Simulation summary

Within r²SCAN+rVV10 with dielectric-dependent hybrid r²SCAN band edges, a tetragonal CdSnP$_{2}$(100)/zinc-blende BeTe(100) junction, fit 2 (remark: not checked against measurements) is found to have a hole barrier from CdSnP$_{2}$ into BeTe of -0.37 eV and an electron barrier from BeTe into CdSnP$_{2}$ of -1.81 eV.

C2/c LuNbO4(010) on P41212 TeO2(110) was studied in r²SCAN+rVV10 with HSE06 band edges, where its hole barrier from LuNbO$_{4}$ into TeO$_{2}$ equals -1.42 eV and its electron barrier from TeO$_{2}$ into LuNbO$_{4}$ equals -0.340 eV.

a tetragonal FeF$_{2}$(001)/rock-salt MgO(100) junction, fit 2 was studied in r²SCAN+rVV10 with HSE06 band edges, where its hole barrier from FeF$_{2}$ into MgO equals 1.76 eV and its electron barrier from MgO into FeF$_{2}$ equals -1.22 eV.

Within HSE06, a tetragonal ZnSnAs$_{2}$(100)/tetragonal InGaP$_{2}$(001) [zincblende (100)] junction, fit 4 (remark: not checked against measurements) is found to have a hole barrier from ZnSnAs$_{2}$ into InGaP$_{2}$ of 0.48 eV and an electron barrier from InGaP$_{2}$ into ZnSnAs$_{2}$ of -0.66 eV.

Within r²SCAN+rVV10 with HSE06 band edges, a trigonal BaZnO$_{2}$(01$\bar{1}$2)/rhombohedral CuRhO$_{2}$(01$\bar{1}$2) junction is found to have a hole barrier from BaZnO$_{2}$ into CuRhO$_{2}$ of -0.58 eV and an electron barrier from CuRhO$_{2}$ into BaZnO$_{2}$ of 1.11 eV.

Within r²SCAN+rVV10, a tetragonal Si$_{3}$Ge(112) [diamond structure (110)]/tetragonal CuGaSe$_{2}$(110) junction (remark: not checked against measurements) is found to have a hole barrier from Si$_{3}$Ge into CuGaSe$_{2}$ of 0.13 eV and an electron barrier from CuGaSe$_{2}$ into Si$_{3}$Ge of 0.01 eV.

a chalcopyrite CuInTe$_{2}$(001)/tetragonal K$_{2}$HgO$_{2}$(001) junction was studied in r²SCAN+rVV10 with HSE06 band edges, where its hole barrier from CuInTe$_{2}$ into K$_{2}$HgO$_{2}$ equals -0.109 eV and its electron barrier from K$_{2}$HgO$_{2}$ into CuInTe$_{2}$ equals -2.56 eV.

Within r²SCAN+rVV10 with HSE06 band edges, Fm-3m RbBr(110) on F-43m TaRuSb(110) is found to have a hole barrier from RbBr into TaRuSb of -3.70 eV and an electron barrier from TaRuSb into RbBr of 0.417 eV.

a chalcopyrite CuAlTe$_{2}$(001)/tetragonal SrTiN$_{2}$(001) junction was studied in r²SCAN+rVV10 with HSE06 band edges, where its hole barrier from CuAlTe$_{2}$ into SrTiN$_{2}$ equals -0.472 eV and its electron barrier from SrTiN$_{2}$ into CuAlTe$_{2}$ equals -0.278 eV.

a tetragonal LaOBr(001)/hexagonal WSe$_{2}$(0001) junction was studied in r²SCAN+rVV10 with HSE06 band edges, where its hole barrier from LaOBr into WSe$_{2}$ equals -2.64 eV and its electron barrier from WSe$_{2}$ into LaOBr equals 0.966 eV.

an orthorhombic Si$_{2}$CN$_{4}$(100)/tetragonal CaO$_{2}$(001) junction was studied in r²SCAN+rVV10 with HSE06 band edges, where its hole barrier from Si$_{2}$CN$_{4}$ into CaO$_{2}$ equals 1.00 eV and its electron barrier from CaO$_{2}$ into Si$_{2}$CN$_{4}$ equals 1.66 eV.

an orthorhombic AlInN$_{2}$(010) [wurtzite (10-10)]/trigonal SiO$_{2}$(10$\bar{1}$0) junction was studied in r²SCAN+rVV10 with HSE06 band edges, where its hole barrier from AlInN$_{2}$ into SiO$_{2}$ equals 2.41 eV and its electron barrier from SiO$_{2}$ into AlInN$_{2}$ equals -2.94 eV.

C2/m AlNbO4(110) on Fm-3m PbS(110), fit 4 was studied in r²SCAN+rVV10 with HSE06 band edges, where its hole barrier from AlNbO$_{4}$ into PbS equals -3.02 eV and its electron barrier from PbS into AlNbO$_{4}$ equals 1.65 eV.

a cubic AgBr(100)/tetragonal Cu$_{2}$CdGeSe$_{4}$(001) junction was studied in r²SCAN+rVV10 with HSE06 band edges, where its hole barrier from AgBr into Cu$_{2}$CdGeSe$_{4}$ equals -0.75 eV and its electron barrier from Cu$_{2}$CdGeSe$_{4}$ into AgBr equals 0.37 eV.

Within r²SCAN+rVV10 with HSE06 band edges, Pm-3m KNiF3(100) on Pm-3m SrTiO3(100) is found to have a hole barrier from KNiF$_{3}$ into SrTiO$_{3}$ of -2.00 eV and an electron barrier from SrTiO$_{3}$ into KNiF$_{3}$ of 0.904 eV.

Within r²SCAN+rVV10 with HSE06 band edges, a cubic SrS(100)/cubic SiGe(110) junction is found to have a hole barrier from SrS into SiGe of -2.40 eV and an electron barrier from SiGe into SrS of 0.00321 eV.

a monoclinic ZnWO$_{4}$(010)/cubic SrTe(100) junction was studied in r²SCAN+rVV10 with HSE06 band edges, where its hole barrier from ZnWO$_{4}$ into SrTe equals -3.15 eV and its electron barrier from SrTe into ZnWO$_{4}$ equals -1.00 eV.

Within r²SCAN+rVV10 with HSE06 band edges, a tetragonal BaWO$_{4}$(001)/TiSi2-type RuAl$_{2}$(001) junction is found to have a hole barrier from BaWO$_{4}$ into RuAl$_{2}$ of -5.04 eV and an electron barrier from RuAl$_{2}$ into BaWO$_{4}$ of 0.58 eV.

I4/mmm SrO2(001) on Pnma CaSnO3(010) was studied in r²SCAN+rVV10 with HSE06 band edges, where its hole barrier from SrO$_{2}$ into CaSnO$_{3}$ equals 0.836 eV and its electron barrier from CaSnO$_{3}$ into SrO$_{2}$ equals 1.33 eV.

Within r²SCAN+rVV10 with dielectric-dependent hybrid r²SCAN band edges, F-43m GaN(100) on F-43m BP(100), fit 2 is found to have a hole barrier from GaN into BP of -2.24 eV.

an orthorhombic CaNb$_{2}$O$_{4}$(010)/α-SnWO$_{4}$(010) junction was studied in r²SCAN+rVV10 with HSE06 band edges, where its hole barrier from CaNb$_{2}$O$_{4}$ into SnWO$_{4}$ equals 1.70 eV and its electron barrier from SnWO$_{4}$ into CaNb$_{2}$O$_{4}$ equals 2.01 eV.

a tetragonal CdZnTe$_{2}$(001) [zincblende (100)]/tetragonal BaTiO$_{3}$(100) junction was studied in r²SCAN+rVV10 with HSE06 band edges, where its hole barrier from CdZnTe$_{2}$ into BaTiO$_{3}$ equals 3.04 eV and its electron barrier from BaTiO$_{3}$ into CdZnTe$_{2}$ equals 1.28 eV.

Within r²SCAN+rVV10 with HSE06 band edges, a cubic LaN(100)/cubic PbSe(100) junction is found to have a hole barrier from LaN into PbSe of -0.56 eV.

Within r²SCAN+rVV10 with HSE06 band edges, a cubic PbS(100)/cubic AgBr(100) junction is found to have a hole barrier from PbS into AgBr of 0.723 eV and an electron barrier from AgBr into PbS of -0.777 eV.

Within r²SCAN+rVV10 with HSE06 band edges, a cubic SnTe(100)/ε-ZnO$_{2}$H$_{2}$(101) junction is found to have a hole barrier from SnTe into ZnO$_{2}$H$_{2}$ of 4.66 eV and an electron barrier from ZnO$_{2}$H$_{2}$ into SnTe of -0.0118 eV.

Within r²SCAN+rVV10 with HSE06 band edges, a hexagonal ZnO(10$\bar{1}$0)/monoclinic HfZrO$_{4}$(001) [ferroelectric hafnia (100)] junction, fit 3 is found to have a hole barrier from ZnO into HfZrO$_{4}$ of 1.23 eV and an electron barrier from HfZrO$_{4}$ into ZnO of -1.97 eV.

a cubic GaAs(100)/cubic GaP(100) junction, fit 2 was studied in HSE06, where its hole barrier from GaAs into GaP equals 0.51 eV.

Within r²SCAN+rVV10 with HSE06 band edges, a monoclinic ScTaO$_{4}$(010)/rhombohedral Bi$_{2}$Se$_{3}$(0001) junction is found to have a hole barrier from ScTaO$_{4}$ into Bi$_{2}$Se$_{3}$ of -2.37 eV.

Within r²SCAN+rVV10 with HSE06 band edges, a rhombohedral NaInSe$_{2}$(10$\bar{1}$4)/stannite Cu$_{2}$CdSnTe$_{4}$(101) junction is found to have a hole barrier from NaInSe$_{2}$ into Cu$_{2}$CdSnTe$_{4}$ of -0.935 eV and an electron barrier from Cu$_{2}$CdSnTe$_{4}$ into NaInSe$_{2}$ of 0.334 eV.

a chalcopyrite CuAlTe$_{2}$(103)/tetragonal CuInSe$_{2}$(103) junction, fit 2 was studied in r²SCAN+rVV10 (remark: not checked against measurements), where its hole barrier from CuAlTe$_{2}$ into CuInSe$_{2}$ equals 0.25 eV and its electron barrier from CuInSe$_{2}$ into CuAlTe$_{2}$ equals 1.80 eV.

a tetragonal SnO$_{2}$(101)/monoclinic ScAl$_{3}$N$_{4}$(010) [wurtzite (11-20)] junction was studied in r²SCAN+rVV10 with HSE06 band edges, where its hole barrier from SnO$_{2}$ into ScAl$_{3}$N$_{4}$ equals -0.77 eV and its electron barrier from ScAl$_{3}$N$_{4}$ into SnO$_{2}$ equals -2.96 eV.

Within r²SCAN+rVV10 with HSE06 band edges, F-43m CuCl(100) on P42/nmc HfO2(100) is found to have a hole barrier from CuCl into HfO$_{2}$ of 3.41 eV and an electron barrier from HfO$_{2}$ into CuCl of -0.53 eV.